Task: estimate the r2SCAN+rVV10 result for non-crystalline N-H-B-Si (30 at.% H, 17 at.% B and 15 at.% Si, balance N, mass density 1.950 g cm⁻³) (remark: a learned potential made the glass).
Answer: hydrostatic pressure -0.3 GPa

Task: estimate the r2SCAN result for tetragonal Ga4 Sn4 Sr1 (P4_2/nmc, No. 137).
Answer: nearest-neighbour Ga–Ga distance 2.61 angstrom, first-neighbor distance r(Ga–Sn) 2.93 angstrom and first-neighbor distance r(Sr–Ga) 3.41 angstrom